When Sc3P2Te [Immm] is calculated with r2SCAN, the unit cell volume (12 atoms) is 251.2 Å³ and the volume per atom is 20.93 Å³.
We ran r2SCAN on Mn7WO12 [Im-3] and found that its unit cell volume is 404.8 Å³, its number of atoms in the cell is 40 and its volume per atom is 10.12 Å³.
When Hf2SiN [P63/mmc] is calculated with r2SCAN, the unit cell volume (8 atoms) is 118.0 Å³ and the volume per atom is 14.75 Å³.
We ran r2SCAN on Ba2CaNbO5(OH) [Cm] and found that its unit cell volume is 313.5 Å³, its number of formula units Z is 2 and its volume per atom is 14.25 Å³.
We ran PET-MAD-S 1.6+D3(BJ) (machine-learned potential) on InGaSb2 [P3m1] and found that its unit cell volume is 125.8 Å³ and its number of formula units Z is 1.
We ran MACE-MPA-0 (machine-learned potential) on TiVO4 [Pmmm] and found that its unit cell volume (24 atoms) is 253.2 Å³.
We ran r2SCAN+rVV10 on HfTaMoSe6 [C2] and found that its unit cell volume (108 atoms) is 2510 Å³.
We ran r2SCAN on ordered Hf0.5Zr0.5O2 [P21/c] and found that its unit cell volume is 280.1 Å³, its number of atoms in the cell is 24 and its volume per atom is 11.67 Å³.
When Ti4Rh4AsP3 [P-43m] is calculated with r2SCAN, the unit cell volume is 191.3 Å³ and the number of formula units Z is 1.
When AuCuAl2Se4 [I-4] is calculated with r2SCAN, the unit cell volume is 365.9 Å³ and the number of atoms in the cell is 16.
We ran r2SCAN on Ag16OsTa15O48 [R-3] and found that its unit cell volume (hexagonal axes, 240 atoms) is 2897 Å³.
When Na2TlAsBr6 [R3] is calculated with r2SCAN+rVV10, the unit cell volume (hexagonal axes, Z = 3) is 927.0 Å³.
We ran r2SCAN+D4 on spinel mercury chromium selenide and found that its unit cell volume (Z = 8) is 1253 Å³.
We ran PBE+D3(BJ) on In2NI [R3m] and found that its unit cell volume (hexagonal axes) is 310.1 Å³, its number of formula units Z is 3 and its volume per atom is 25.84 Å³.
When Cs4Ge4Ta2O15 [R-3m] is calculated with r2SCAN, the unit cell volume (hexagonal axes, 75 atoms) is 1368 Å³.
We ran LDA on HfZr2TiO8 [Pmm2] and found that its unit cell volume (12 atoms) is 122.2 Å³ and its volume per atom is 10.18 Å³.